DFT results

PBEsol predicts that scheelite-type barium molybdate [No. 88] has a unit-cell volume (24 atoms) of 392.9 Å³.

vdW-DF3-opt1 predicts that NbRb₂O₃F [No. 107] has a unit-cell volume of 227.3 Å³, a number of atoms in the cell of 14 and a volume per atom of 16.24 Å³.

LDA gives Ga₂AlInSe₆ [No. 8] a unit-cell volume of 456.2 Å³, a number of formula units Z of 2 and a volume per atom of 22.81 Å³.

r2SCAN predicts that MoFeB [Pnma] has a unit-cell volume of 126.0 Å³, a number of atoms in the cell of 12 and a volume per atom of 10.50 Å³.

PBEsol gives molybdenum monoboride (MoB) [No. 141] a unit-cell volume of 162.5 Å³, a number of formula units Z of 8 and a volume per atom of 10.16 Å³.

PET-OMAD-S (machine-learned potential) gives InTa₃ [No. 223] a unit-cell volume of 145.1 Å³ and a number of formula units Z of 2.

HSE06 predicts that ordered Hg₀.₂₅Zn₀.₇₅S₀.₅Se₀.₅ [No. 160] has a unit-cell volume (hexagonal axes, 24 atoms) of 549.9 Å³.

PET-MAD-S 1.6 (machine-learned potential) gives Hg₃Pb₂Se₅ [No. 119] a unit-cell volume of 667.7 Å³ and a number of formula units Z of 2.

PET-OMAD-S (machine-learned potential) gives MnP-type nickel monosilicide [No. 62] a unit-cell volume of 94.61 Å³ and a number of atoms in the cell of 8.

r2SCAN predicts that GaTa₃C₂ [No. 194] has a unit-cell volume of 157.6 Å³, a number of formula units Z of 2 and a volume per atom of 13.13 Å³.

r2SCAN predicts that beta-quartz-type ferric phosphate (remark: not the ground state) has a unit-cell volume (18 atoms) of 286.7 Å³.

r2SCAN predicts that ordered Sc₀.₈Ga₀.₂N [No. 166] has a unit-cell volume (hexagonal axes) of 331.6 Å³ and a number of atoms in the cell of 30.